Crystal	Space group	Method	Effective mass of electrons [m₀]
orthorhombic Ga<sub>2</sub>AlAs<sub>3</sub>	C222	GAM	0.04
orthorhombic FeOCl	Pmmn	r²SCAN+U+rVV10	2.90
orthorhombic BaLaCuSeS<sub>2</sub>	Cmcm	r²SCAN+rVV10	0.70
AgCuV2O6	C2/c	r2SCAN	2.60
tetragonal Cd<sub>2</sub>SnSiAs<sub>4</sub>	I-4	TASK	0.07
SrPtH4	Immm	revTPSS	0.28
LiBaTaS4	P21/m	r²SCAN+rVV10	1.20
monoclinic MgMnInCl<sub>5</sub>	C2/c	r²SCAN+U+rVV10	1.60